First-principles data

At the DFT-r2SCAN level, MgMnCo₂C (space group P4/mmm) shows a log-log slope of magnetic moment versus volume of 1.34 and an incompressibility K of 129 GPa.